According to r²SCAN+U, MgGaCrO$_{4}$ (P4$_{1}$22) has a convex hull distance ΔE$_{hull}$ of 0.0 meV/atom and a D$_{calc}$ of 4.93 g cm⁻³.
At the r²SCAN level, SrGeO$_{3}$ (P2$_{1}$/c) shows a convex hull distance ΔE$_{hull}$ of 91 meV/atom, a cohesive energy of 5.27 eV/atom and a D$_{calc}$ of 4.67 g cm⁻³. Experiment gives SrGeO3 (triclinic, P-1) a density of 4.47 g/cm³ (direct density measurement).
At the r²SCAN+rVV10 level, C$_{7}$H$_{6}$N$_{2}$S$_{3}$ (P2$_{1}$/c) shows a convex hull distance ΔE$_{hull}$ of 179 meV/atom, a cohesive energy of 4.83 eV/atom and a D$_{calc}$ of 1.71 g cm⁻³.
At the r²SCAN level, BaNi$_{2}$S$_{3}$ (P4$_{1}$2$_{1}$2) shows a convex hull distance ΔE$_{hull}$ of 36 meV/atom, a cohesive energy of 4.46 eV/atom and a D$_{calc}$ of 4.62 g cm⁻³.
According to r²SCAN, La$_{3}$O$_{3}$(AsO$_{4}$) (C2/m) has a convex hull distance ΔE$_{hull}$ of 0.0 meV/atom, a cohesive energy of 6.27 eV/atom and a D$_{calc}$ of 5.44 g cm⁻³.
At the r²SCAN+rVV10 level, GaPuCl$_{5}$ (C2/c) shows a convex hull distance ΔE$_{hull}$ of 245 meV/atom, a cohesive energy of 3.63 eV/atom, a D$_{calc}$ of 3.85 g cm⁻³ and a formation energy with SOC of -1.707 eV/atom.
According to r²SCAN, BiNiIO$_{6}$ (P-31c) has a convex hull distance ΔE$_{hull}$ of 0.0 meV/atom, a cohesive energy of 3.65 eV/atom, a D$_{calc}$ of 7.03 g cm⁻³ and a formation energy with SOC of -0.776 eV/atom.
According to r²SCAN+U, Sr3FeO4F (I4/mcm) has a convex hull distance ΔE$_{hull}$ of 12 meV/atom and a D$_{calc}$ of 5.07 g cm⁻³.
At the r²SCAN level, PuCuSbH (P3m1) shows a convex hull distance ΔE$_{hull}$ of 0.0 meV/atom, a cohesive energy of 3.64 eV/atom, a D$_{calc}$ of 10.05 g cm⁻³ and a formation energy with SOC of -0.616 eV/atom.
At the r²SCAN+rVV10 level, RbCaGaTe$_{3}$ (Cmcm) shows a convex hull distance ΔE$_{hull}$ of 34 meV/atom, a cohesive energy of 3.44 eV/atom, a D$_{calc}$ of 4.54 g cm⁻³ and a formation energy with SOC of -1.168 eV/atom.
At the r²SCAN+rVV10 level, Cs3Rb2Cl3F2 (I4/mmm) shows a convex hull distance ΔE$_{hull}$ of 76 meV/atom, a cohesive energy of 3.47 eV/atom and a D$_{calc}$ of 3.36 g cm⁻³.
At the r²SCAN level, Cu$_{2}$HfS$_{3}$ (C2/m) shows a convex hull distance ΔE$_{hull}$ of 8 meV/atom, a cohesive energy of 4.85 eV/atom, a D$_{calc}$ of 5.98 g cm⁻³ and a formation energy with SOC of -1.015 eV/atom.